DFT results

a-Cu₆₄La₂₃Ti₁₃; DFT-r2SCAN (remark: a learned potential made the glass); density 7.17 g/cm³
scheelite-type lead tungstate; DFT-r2SCAN; density 8.35 g/cm³; energy above competing phases -66 meV/atom; cohesive energy 5.75 eV/atom; vs measured: density 8.28 g/cm³ (tetragonal)
melt-quenched amorphous La₀.₅Sr₀.₅O₁.₂₅; r2SCAN+rVV10 (remark: a learned potential made the glass); density 5.21 g/cm³
InScTe₃ (R3m); r2SCAN+rVV10; density 5.46 g/cm³; energy above competing phases 12 meV/atom; cohesive energy 3.79 eV/atom
F₄MnSr (I4₁/a); r2SCAN+U (remark: elastically unstable); density 4.12 g/cm³
B₆Fe₄O₁₃ (I-42m); r2SCAN+U; density 3.85 g/cm³; energy above competing phases -18 meV/atom
Fe₅Rh₃ (Im-3m); DFT-r2SCAN; density 9.35 g/cm³; energy above competing phases -5 meV/atom; cohesive energy 5.17 eV/atom; states at Fermi level 0.27 per eV per atom
Ag₄Mg₂Zn₃ (C2/m); DFT-r2SCAN; density 7.53 g/cm³
amorphous Si60Sr40 oxynitride with 37% N; a learned potential; density 3.534 g/cm³; number density 68.985 atoms/nm³; mean coordination of the cations 5.157
HfMn₄Ti (R3m); DFT-r2SCAN; density 8.31 g/cm³; cohesive energy 4.12 eV/atom; states at Fermi level 0.63 per eV per atom
AuBr₅Cs₂ (P4/mmm); r2SCAN+rVV10; density 4.85 g/cm³; energy above competing phases 43 meV/atom; cohesive energy 2.74 eV/atom; states at Fermi level 0.31 per eV per atom
Ba₅H₃₀K₆Li₄Mg₅ (R3m); DFT-r2SCAN; density 2.63 g/cm³; energy above competing phases 24 meV/atom; cohesive energy 2.46 eV/atom
amorphous In17Te83; r2SCAN+rVV10 (remark: a learned potential made the glass); density 5.765 g/cm³; Young's modulus 22.110 GPa; mean coordination 2.805; mean bond length 2.871 Å; formation energy -0.069 eV/atom
melt-quenched amorphous As₁₀Ge₄₀S₇Te₄₃; r2SCAN+rVV10 (remark: a learned potential made the glass); density 5.17 g/cm³
Ga₅O₁₂Sc₃ (Ia-3d); DFT-r2SCAN; density 5.26 g/cm³; energy above competing phases 51 meV/atom; cohesive energy 5.72 eV/atom
Y2Mg4C3Se (P21/m); DFT-r2SCAN; density 3.39 g/cm³; energy above competing phases 153 meV/atom; cohesive energy 4.46 eV/atom; states at Fermi level 0.31 per eV per atom